Calculated properties

Free holes in stannite CdCu2S4Sn in I-42m was studied in HSE06 + SOC, where its Seebeck coefficient at 600 K (doping 1e+18 per cm³) equals 666 μV/K, its Seebeck coefficient at 600 K (doping 1e+19 per cm³) equals 469 μV/K, its Seebeck coefficient at 600 K (doping 1e+20 per cm³) equals 279 μV/K and its Seebeck coefficient at 600 K (doping 1e+21 per cm³) equals 115 μV/K.

Within r2SCAN + SOC, free holes in GeSn3Te4 in R3m (remark: The undoped crystal's own electrons and holes change the coefficient by 10 μV/K or more up to 10¹⁸ per cm³ at 300 K, up to 10¹⁹ at 600 K and up to 10¹⁹ at 900 K, and the second set's often at heavier doping and lower temperature too. Those values hang on the gap, and on giving electrons and holes the same relaxation time. r2SCAN usually makes a gap too narrow. HSE06 gives these bands a gap of 0.17 eV) is found to have a Seebeck coefficient at 600 K (doping 1e+18 per cm³) of 132 μV/K, a Seebeck coefficient at 600 K (doping 1e+19 per cm³) of 222 μV/K, a Seebeck coefficient at 600 K (doping 1e+20 per cm³) of 171 μV/K and a Seebeck coefficient at 600 K (doping 1e+21 per cm³) of 63 μV/K.